Crystal; Symmetry; Method; Unit-cell volume (3 atoms) [Å³]
LaIrGe; P6̄m2; HSE06 hybrid DFT; 67.23